crystal, symmetry, system, functional, remark, result
LiRuIn2, Fm-3m, -, r2SCAN, -, mean density of states in a window of roughly ±0.2 eV centred on EF 0.476 states/eV per atom; mean magnitude of the group velocity on the Fermi surface 6.742 10⁵ m/s; Drude plasma energy ħω_p averaged over directions 6.073 eV; ⟨ρλ⟩ (orientational average) 9.945 10⁻¹⁶ Ω m²
VFeCoGa, F-43m, +0.8% biaxial strain parallel to (001), r2SCAN, doubtful, mean density of states in a window of roughly ±0.2 eV centred on EF 0.614 states/eV per atom; mean magnitude of the group velocity on the Fermi surface 2.027 10⁵ m/s; spin polarisation near the Fermi level 55.14 %; maximum spin magnetic moment on a single atom 1.160 μB; energy difference ΔE with respect to the unstrained lattice 0.752 meV/atom; average in-plane stress (tensile positive) 1.147 GPa